Simulation summary

We ran r2SCAN+rVV10 on rhombohedral NaTiO₂ (No. 166) (remark: other calculations of this phase find no net moment) and found that its magnetic moment per formula unit is 0.63 μB.